Calculations on PbAgTeF (P4/nmm, No. 129) with SevenNet-l3i5 (machine-learned potential) yield a unit cell volume (Z = 2) of 188.5 Å³.
With r²SCAN, we obtain for SrRa$_{2}$F$_{6}$ (Immm, No. 71) a cell volume V of 356.2 Å³ and a number of formula units Z of 2.
With mBEEF, we obtain for W$_{2}$TiTa (Fm-3m, No. 225) a cell volume of 253.7 Å³, a number of formula units Z of 4 and a volume per atom of 15.85 Å³.
Calculations on magnesium indium selenide (I-42m, No. 121) with PET-OMat-S (machine-learned potential) yield a unit cell volume of 414.7 Å³, a number of formula units Z of 2 and a volume per atom of 29.62 Å³.
Calculations on InMn$_{2}$Rb$_{2}$Cl$_{7}$ (I4/mmm, No. 139) with r2SCAN+U+rVV10 yield a unit cell volume of 649.4 Å³ and a number of formula units Z of 2.
With r²SCAN, we obtain for TlSmSe$_{2}$ (R-3m, No. 166) a unit cell volume (hexagonal axes) of 365.5 Å³, a number of atoms in the cell of 12 and a volume per atom of 30.46 Å³.
Calculations on Li$_{2}$Cd$_{2}$PBi (R3m, No. 160) with GGA-PBEsol yield a unit-cell volume (hexagonal axes, 18 atoms) of 399.0 Å³.
Calculations on Rb3KRe2O9 (P63/mmc) with r²SCAN yield a unit cell volume (Z = 2) of 531.0 Å³.
Calculations on SnIn$_{2}$Cu$_{6}$Pd$_{6}$ (C2/m, No. 12) with r²SCAN yield a unit cell volume (30 atoms) of 441.4 Å³.
With r²SCAN, we obtain for Y2MgS3 (P-3m1) a unit cell volume (6 atoms) of 120.8 Å³.
Calculations on AlB2-type tantalum diboride (P6/mmm, No. 191) with GGA-PBE yield a volume of the conventional unit cell of 27.69 Å³ and a number of formula units Z of 1.
With r2SCAN+rVV10, we obtain for RbSmSe4 (P4/nbm) a volume of the conventional unit cell of 342.2 Å³, a number of formula units Z of 2 and a volume per atom of 28.52 Å³.
Calculations on 2H-MoSe2 (P63/mmc) with r2SCAN+rVV10 yield a volume of the unit cell (Z = 2) of 123.9 Å³.
Calculations on BiSnO2I (Cmcm) with HSE06 yield a volume of the conventional unit cell of 431.4 Å³ and a number of formula units Z of 4.
With GGA-PBEsol, we obtain for PdNi$_{3}$PtZr (R3m, No. 160) a cell volume (hexagonal axes, 18 atoms) of 240.5 Å³.
With GGA-PBEsol, we obtain for Ga$_{6}$PAs$_{5}$ (P-4m2, No. 115) a conventional cell volume (12 atoms) of 266.5 Å³.